Within r²SCAN + spin-orbit coupling, Cd3ZnO4 [Cmmm] (remark: The undoped crystal's own electrons and holes change the coefficient by 10 μV/K or more up to 10¹⁹ per cm³ at 300 K, up to 10²⁰ at 600 K and up to 10²⁰ at 900 K, and the second set's often at heavier doping and lower temperature too. Those values, of which some even have their sign reversed, hang on the gap, and on giving electrons and holes the same relaxation time. r2SCAN usually makes a gap too narrow. HSE06 gives these bands a gap of 0.92 eV) is found to have an undoped electrical conductivity over relaxation time along the c axis at 300 K of 0.25 ×10¹⁸ per Ω m s, an undoped electrical conductivity over relaxation time along the c axis at 600 K of 1.8 ×10¹⁸ per Ω m s and an undoped electrical conductivity over relaxation time along the c axis at 900 K of 4.5 ×10¹⁸ per Ω m s.
The (010) surface of LaCo2Ga5 [Immm] (6.8 Å film) was studied in DFT-PBEsol, where its average DOS within approximately ±0.2 eV of the Fermi level equals 0.478 states/eV per atom.
The (210) facet of Zr4Ir [I4/m] was studied in DFT-r2SCAN, where its surface energy σ equals 1.7 J m⁻².
Within DFT-r2SCAN, La2Ni2Si [Immm] is found to have an ε_2^inter(3 eV) of 14 and an ε_2^inter(5 eV) of 7.4.
Fe5InAl4 [P4/mmm] was studied in SevenNet-l3i5 (machine-learned potential), where its arithmetic mean of the Voigt and Reuss shear moduli equals 80.73 GPa, its Hill Young's modulus E_H equals 211.2 GPa, its elastic tensor component C11 equals 257.6 GPa, its elastic tensor component C12 equals 136.8 GPa, its elastic tensor component C13 equals 152.9 GPa and its elastic tensor component C33 equals 251.1 GPa.
Ca4CuZn3 [Pmm2] was studied in DFT-r2SCAN, where its C11 equals 43.6 GPa, its C12 equals 27.9 GPa, its C13 equals 29.7 GPa, its C22 equals 64.3 GPa, its C23 equals 26.5 GPa and its C33 equals 49.2 GPa.
Within r²SCAN with HSE06 band edges, F_S in HgZnS2 [P-4m2] (at the defect's most favorable μ limit) is found to have a formation energy at the VBM for charge state +1 of -0.18 eV and a formation energy at the VBM for charge state -1 of 2.16 eV.
Within DFT-r2SCAN, Ba(NO3)Cl [Pnma] is found to have a 2p-projected electron count per O site in the occupied bands of 4.5 and a mean energy of the filled oxygen 2p states measured from the valence band edge of -3.18 eV.
Within DFT-r2SCAN, Ta2C [Pnma] is found to have a frequency-pressure slope of the highest phonon mode of 3.1 cm-1/GPa, a −d ln ω_max/d ln V of 1.21, a γ_min for phonon modes with ω ≥ 50 cm-1 of 1.1 and a volumetric elastic modulus of 274 GPa.
Sc2SbBi [P63/mmc] (at 4 GPa) was studied in DFT-r2SCAN (remark: without LO-TO splitting), where its highest Γ-point phonon frequency equals 269 1/cm.
Within DFT-r2SCAN, amorphous As32Sn13Se55 (remark: a learned potential made the glass) is found to have a static dielectric constant ε_0 of 17.147.
Within PBEsol+SOC, Fe2PtB2 [P4/mbm] (cell parameters taken from Fe2NiB2) is found to have an average DOS within approximately ±0.2 eV of the Fermi level of 0.820 states/eV per atom, a maximum spin magnetic moment on a single atom of 1.253 μ_B and a largest orbital moment magnitude on any atom of 0.016 μ_B.
Al4Se3S3 [Cm] (-1% uniaxial strain parallel to [001]) was studied in HSE06+D3(BJ), where its calculated smallest direct gap equals 2.294 eV, its E(ε) − E(0) equals 0.721 meV/atom and its σ_uniaxial (tensile > 0) equals -1.126 GPa.
VP2O7 [P-1] was studied in r²SCAN+U, where its largest local spin moment inside an integration sphere equals 0.80 μ_B.
Within DFT-r2SCAN, Sr2NiIr3Ga4 [P-4m2] is found to have a G of 36.2 GPa, a modulus of elasticity in tension of 98.4 GPa, a Poisson's ratio ν of 0.36, a density of 9.68 g/cm³, a K of 115 GPa and a universal anisotropy factor A_U of 0.33.
Within RPA@r²SCAN, BaAl2TiO6 [R32] is found to have an enthalpy of formation of -3.0 eV atom⁻¹.